DFT results

1. Ni4Cu3Al [I4/mmm], (100) surface, 7.2 Å film: HSE12s DOS within ~0.2 eV of E_F 0.344 states/eV per atom
2. wurtzite CdS, neutral vacancy on the cadmium sublattice (V_{Cd}), Cd-rich: r²SCAN+rVV10 change in net magnetic moment 0.0 μB
3. Ba2CeTcO6 [Fm-3m]: r²SCAN avg. spin mag. moment per Tc (own + induced) 2.94 μB
4. AuInMoS4 [P2]: r²SCAN+rVV10 V/N 22.6 Å^3/atom
5. Au1 Ba2 Co1 N1 [P4/mmm, no. 123]: r²SCAN elastic constant C11 104 GPa, elastic constant C12 32.8 GPa, elastic constant C13 20.9 GPa, elastic constant C33 204 GPa, elastic constant C44 18.7 GPa, elastic constant C66 18.4 GPa
6. Br4 Ge1 [I-42m, no. 121], at 4.5 GPa: RS-DDH theoretical energy gap 4.38 eV
7. cubic YNiBi(110)/tetragonal ZnGeP2(110) heterostructure: r²SCAN+rVV10 with HSE06 band edges barrier height for holes going from YNiBi to ZnGeP2 0.78 eV, barrier height for electrons going from ZnGeP2 to YNiBi -0.87 eV
8. C10H20N2O6 [P21/c, no. 14]: r²SCAN+rVV10 EFG V_zz (N) -3.68 ×10²¹ V/m², EFG asymmetry parameter η at the N site 0.81, magnitude of the N quadrupole coupling constant 1.82 MHz, frequency of the uppermost N NQR line 1.73 MHz
9. Al1 Cu2 Ga1 Se4 [I-4, no. 82]: DFT-LDA average electron effective mass 0.08 m_0
10. Ni1 O6 Sr2 W1(001) slab [I4/m, no. 87], top layer NiWO4, then Sr2O2, from the bulk band edges: HSE surface EA 2.65 eV
11. C3 O1 Ti4 [R-3m, no. 166]: r²SCAN bulk resistivity at room temperature 38.0 micro-ohm cm
12. YSc4O [Cmcm]: r²SCAN modulus of rigidity (G) 43 GPa, Young modulus 106 GPa
13. Cl5 Co1 Rb2 [P2/m, no. 10]: r²SCAN+U+rVV10 E_hull 52 meV per atom, volumetric mass density 2.96 g cm⁻³
14. Ag1 F6 K1 Pd1 [P312, no. 149]: r²SCAN formation energy -1.85 eV/atom
15. SrPbCu4O6 [C2/m], -1.5% uniaxial strain along [100]: HSE theoretical energy gap 0.00 eV
16. Ag6 Ca2 In1 [P-3m1, no. 164]: r²SCAN EFG V_zz (Ca) 0.30 ×10²¹ V/m², EFG asymmetry parameter η at the Ca site 0.00, magnitude of the Ca quadrupole coupling constant 0.293 MHz, frequency of the uppermost Ca NQR line 0.063 MHz, EFG V_zz (Ag) 4.77 ×10²¹ V/m², EFG asymmetry parameter η at the Ag site 0.83
17. MnAu2Al [P63/mmc], neutral O interstitial, 32-atom cell: r²SCAN (remark: doubtful) total spin magnetic moment of the cell 34.37 μB
18. Ag5 Ba2 La1 S6 [C2/m, no. 12], fluorine atom occupying a sulfur lattice site (F_{S}), site 4i at 0.41 0 0.26, in the growth that favours it most: r²SCAN with HSE06 band edges defect formation energy at the valence band maximum (q = +1) 0.35 eV, defect formation energy at the valence band maximum (q = 0) 2.19 eV, defect formation energy at the valence band maximum (q = -1) 3.27 eV
19. H3 Na2 Rb1 [Immm, no. 71]: r²SCAN lattice parameter a 3.874 angstrom, b lattice parameter 4.753 angstrom, unit-cell parameter c 11.95 angstrom, volumetric mass density 2.029 g cm⁻³, mean NN distance 2.412 angstrom, mean Na–neighbor distance (5 nearest neighbors) 2.331 angstrom
20. Mg2Ta2Mo3N8 [Cmcm], (111) surface: r²SCAN (remark: may be polar) specific surface energy 2.72 J m⁻²
21. Cl4 Cu2 K1 [Fddd, no. 70]: r²SCAN+rVV10 net spin moment 0.14 Bohr magnetons per atom
22. Al1 Si1 Sr1(0001) slab [P-6m2, no. 187], top layer a half-occupied layer of Sr, then AlSi: r²SCAN electron work function 2.49 eV
23. CdB2PbO6 [R-3], +2.4% biaxial strain in the (10-10) plane, other dimensions held: r²SCAN strain-induced change in total energy 11.06 meV per atom, average in-plane stress (σ_xx + σ_yy)/2 (tensile > 0) 6.120 GPa
24. Cu1 Ni1 Sc6 [I4/mmm, no. 139]: r²SCAN average QTAIM atomic volume of Sc 19.1 Å3, average QTAIM atomic volume of Ni 26.6 Å3, average QTAIM atomic volume of Cu 25.5 Å3